{"compound": "RbAu2Bi4", "space_group": "P4_2/mnm, No. 136", "method": "r²SCAN+rVV10", "unit-cell volume [Å³]": 412.4, "number of atoms in the cell": 14}
{"compound": "Li3(N3)Br2", "space_group": "C2/m, No. 12", "method": "r²SCAN", "unit-cell volume [Å³]": 312.0, "number of formula units Z": 2}
{"compound": "CaTe (calcium telluride)", "space_group": "P6_3/mmc, No. 194", "method": "r²SCAN", "cell volume V [Å³]": 131.3, "number of formula units Z": 2, "volume per atom [Å³]": 32.82}
{"compound": "CaCu4P2", "space_group": "P4_2/mnm, No. 136", "method": "r²SCAN", "unit cell volume (Z = 2) [Å³]": 198.1, "volume per atom [Å³]": 14.15}
{"compound": "TaNbN2", "space_group": "C2/m", "method": "PBE", "conventional cell volume [Å³]": 173.4, "number of formula units Z": 4}
{"compound": "Rb4PtGe4", "space_group": "I-4, No. 82", "method": "PBE", "cell volume (18 atoms) [Å³]": 722.3, "volume per atom [Å³]": 40.13}
{"compound": "Ag3Cu3Al2", "space_group": "R-3m, No. 166", "method": "PBE", "cell volume (hexagonal axes, 24 atoms) [Å³]": 359.9, "volume per atom [Å³]": 14.99}
{"compound": "Li2CaGe", "space_group": "Fm-3m", "method": "PBE", "cell volume V (Z = 4) [Å³]": 290.9}
{"compound": "BaTbCuTeS2", "space_group": "Pnma", "method": "r²SCAN", "unit cell volume (Z = 4) [Å³]": 612.7}
{"compound": "HfTaTi2O8", "space_group": "C2/m, No. 12", "method": "PBEsol", "unit cell volume [Å³]": 270.2, "number of atoms in the cell": 24}
{"compound": "Zr2Fe3Co", "space_group": "P63/mmc", "method": "r²SCAN", "unit cell volume [Å³]": 178.1, "number of atoms in the cell": 12}
{"compound": "LiAu2Al", "space_group": "Fm-3m", "method": "r²SCAN", "unit-cell volume [Å³]": 242.5, "number of atoms in the cell": 16}
{"compound": "LuBO3 (lutetium borate)", "space_group": "P6_3/mmc, No. 194", "method": "r²SCAN", "cell volume V [Å³]": 141.5, "number of formula units Z": 2}
{"compound": "Y6Ge17", "space_group": "P6_3/mcm, No. 193", "method": "r²SCAN", "volume of the conventional unit cell (Z = 2) [Å³]": 1018}
{"compound": "Y2TiMnGa2B", "space_group": "Cm", "method": "HSE06", "volume of the conventional unit cell [Å³]": 274.6, "number of atoms in the cell": 14, "volume per atom [Å³]": 19.62}
{"compound": "BeAsP", "space_group": "P2_1, No. 4", "method": "HSE06", "unit cell volume [Å³]": 112.1, "number of atoms in the cell": 6, "volume per atom [Å³]": 18.68}